Computed values

| Crystal | Space group | Case | Functional | Remark | Result | observed |
|---|---|---|---|---|---|---|
| Al4PAs3 | Amm2 | - | optB88-vdW | - | E_form -0.65 eV per atom | - |
| Ga4SiO8 | C2/m | (001) surface, 15.1 Å film | r2SCAN+D3(BJ) | doubtful: it includes the strain energy of another functional's geometry | γ_surf 1.83 J/m2 | - |
| tetragonal Ta5CrMn4 | P4/mmm, No. 123 | - | r2SCAN+SOC | - | spin part of the magnetisation 0.06 T | - |
| hexagonal Ni2Bi3 | P6_3/mmc, No. 194 | - | r²SCAN | - | B_0 62 GPa | - |
| triclinic Ga4Al3Sb7 | P1, No. 1 | neutral Al on the Ga site (site 2 of 2), 28-atom cell | HSE | - | computed widest gap in the density of states around E_F 1.406 eV; computed energy gap between occupied and unoccupied states 1.406 eV | - |
| cubic Sr(NO3)2 (strontium dinitrate) | Pa-3, No. 205 | O interstitial | DD-RSH-CAM | - | (0/1+) CTL above the VBM 3.40 eV; (0/1+) CTL below the CBM 5.86 eV; (1-/0) CTL above the VBM 5.46 eV; (1-/0) CTL below the CBM 3.80 eV; (2-/1-) CTL above the VBM 6.70 eV; (2-/1-) CTL below the CBM 2.56 eV | - |
| tetragonal CsSrBi | P4/nmm, No. 129 | at 3 GPa | HSE | - | a-axis length 5.496 Å; c 8.656 Å; calculated density 5.456 g/cm³; ⟨d_NN⟩ 3.419 Å | - |
| Pd2OCl2 | I41/amd | - | r²SCAN | - | E_above_hull 26 meV/atom; cohesion energy 3.34 eV per atom; calculated density 4.97 g/cm³ | - |
| triclinic As2Se3 (diarsenic triselenide) | P-1, No. 2 | - | HSE | - | computed VBM–CBM gap 1.95 eV | As2Se3 (amorphous): optical gap 1.76 eV (Tauc plot) |
| tetragonal RhPdIn2 | P4/mmm, No. 123 | - | r²SCAN | - | a-axis length 3.139 Å; c 6.885 Å | - |
| cubic Na4NiGe4O6 | F-43m, No. 216 | - | r²SCAN | - | calculated density 3.80 g/cm³; energy above the lowest-energy combination of other phases 153 meV/atom; cohesion energy 4.21 eV per atom | - |
| tetragonal La2PdCuAs2O2 | P-4m2, No. 115 | - | r²SCAN | - | B_0 88 GPa | - |
| orthorhombic BaSrIn4S4Se4 | C222, No. 21 | at 4 GPa | DFT-LDA | - | volume per atom 24.7 Å³ per atom | - |
| tetragonal PaTc2Ga | P4/mmm, No. 123 | - | r²SCAN | - | D(E_F) 0.95 per eV per atom | - |
| rhombohedral Ba3W2O9 | R-3c, No. 167 | K on the Ba site | r2SCAN with HSE06 band edges | - | emission FWHM at 300 K for electron capture in charge state 0 0.72 eV | - |
| collinsite (Ca2Mg(PO4)2·2H2O) | - | - | r²SCAN | - | E_above_hull 0.0 meV/atom; cohesion energy 5.09 eV per atom; calculated density 2.97 g/cm³ | density 2.99 g/cm³ (collinsite, single crystal, measured specific gravity, may contain some Fe) |